Computed values

When orthorhombic germanium monosulfide (001) covered by tetragonal CdZnTe2(100) [zincblende (110)] is calculated with r2SCAN+rVV10, the W_sep is 0.20 J/m², the closest atomic contact across the interface is 2.82 Å and the dipole potential step across the interface is 0.10 eV.
When Sc3FeO [Pm-3m] is calculated with r2SCAN+rVV10, the formation energy per atom is -1.29 eV atom⁻¹.
We ran r²SCAN on Sr6Al2Bi [Immm] and found that its magnetic moment per atom is 0.12 μB/atom.
When CsCuCdS2 [Cmme] (using the CsCuCdSe2 cell parameters) is calculated with GGA-PBEsol, the lowest q = 0 optical phonon frequency ν_opt (minus sign if imaginary) is 13.10 cm-1, the ⟨ε∞⟩ is 4.875 and the n∞ (orientational average) is 2.208.
We ran HSE on CoVSe2 [P-4m2] and found that its calculated band gap Eg is 0.00 eV.
When PbMn3I8 [R-3m] is calculated with r2SCAN+U+rVV10, the magnetic ordering temperature in the mean-field approximation is 12 K, the asymptotic Curie temperature is 2.7 K, the magnon band width is 2.2 meV, the maximum spin wave speed c_max is 0.48 km s⁻¹ and the spin-wave velocity along the slowest direction is 0.05 km s⁻¹.
We ran r²SCAN on RhSb/AlGaN2(0001) and found that its interfacial energy is 2.13 J/m².
We ran r²SCAN on dimolybdenum boride/AlGaSb2(110) and found that its interfacial energy is 1.54 J/m².
When Sr5Se4Te [Immm] (using the Ba5Se4Te cell parameters) is calculated with HSE, the calculated lowest direct bandgap is 2.888 eV.
When CuBeGaSe3 [I-42d] is calculated with HSE, the calculated min. direct gap is 2.21 eV.
When Ca2Ge7O16 [P-4b2] is calculated with r²SCAN, the formation energy per atom is -2.12 eV atom⁻¹.
We ran r2SCAN+rVV10 on cubic boron arsenide (110) covered by monoclinic lanthanum oxyorthosilicate (010) and found that its W_sep is 0.74 J/m², its closest atomic contact across the interface is 1.43 Å and its dipole potential step across the interface is -1.40 eV.
We ran r2SCAN+rVV10 and HSE06 on C4H6CuO5 [Pmn21] and found that its maximum polar-mode LO frequency ωLO is 3613 cm-1.
We ran r²SCAN on B2 AuCd [Pm-3m] and found that its reflectance dip wavelength is 690 nm and its dip reflectivity R_dip is 75 %.
When Ca3AgZn3 [C2/m] is calculated with r²SCAN, the CIE L* is 88, the CIE a* is 1, the b* coordinate in CIELAB colour space is 3 and the chroma in the CIE L*a*b* colour space is 3.
We ran r²SCAN on V3InC [Cmcm] and found that its stiffness matrix element C11 is 324 GPa, its stiffness matrix element C12 is 64.9 GPa, its stiffness matrix element C13 is 86.5 GPa, its stiffness matrix element C22 is 189 GPa, its stiffness matrix element C23 is 118 GPa and its stiffness matrix element C33 is 287 GPa.
When Si on Zn's site in Ba2ZnSi2O7 [C2/c] is calculated with r2SCAN with HSE06 band edges (remark: further charges may be stable), the spectral width of the emission at T = 300 K (h⁺ capture, initial q = 0) is 0.87 eV.
We ran r²SCAN on YPdZnGa2 [I-4m2] and found that its main component Vzz of the EFG tensor at Zn is -0.24 ×10²¹ V/m², its zinc electric field gradient (EFG) asymmetry parameter is 0.00, its Zn quadrupolar coupling constant CQ (absolute value) is 0.694 MHz, its highest pure quadrupole resonance frequency of zinc is 0.208 MHz, its main component Vzz of the EFG tensor at Ga is -2.28 ×10²¹ V/m² and its gallium electric field gradient (EFG) asymmetry parameter is 0.80.
We ran r2SCAN+rVV10 on PdInTiTe3 [P21/m] and found that its volume-normalized absorption cross section of a small nanosphere in water (400–700 nm) is 13 μm²/μm³ and its volume-normalized absorption cross section of a small nanosphere in water (700–1350 nm) is 4.6 μm²/μm³.
When La3IrPt [C2/m] is calculated with r²SCAN, the reflectance dip wavelength is 510 nm and the dip reflectivity R_dip is 36 %.
When Ti5Sn3 [P63/mcm] is calculated with r²SCAN, the pressure coefficient of the highest-frequency mode is 5.0 cm-1/GPa, the mode Grüneisen parameter γ of the highest optical phonon is 1.78, the lowest Grüneisen parameter among modes from 50 cm-1 upward is 0.6 and the bulk modulus (K) is 114 GPa.
When the point defect As_Sn (6-fold site) in Ni3Sn2 [C2/m] (site fraction 1/12) is calculated with GGA-PBEsol, the near-Fermi-level density of states (DOS, window half-width ≈ 0.4 eV) is 0.578 states/eV per atom.
We ran r2SCAN+rVV10 on Pt2BiSb [P-6m2] and found that its atomic volume is 21.7 Å³/atom.
We ran r²SCAN on ScZrNi2Sn2 [R3m] and found that its stiffness matrix element C11 is 192 GPa, its stiffness matrix element C12 is 75.3 GPa, its stiffness matrix element C13 is 81.7 GPa, its stiffness matrix element C33 is 185 GPa, its stiffness matrix element C44 is 65.4 GPa and its stiffness matrix element C14 is 10.5 GPa.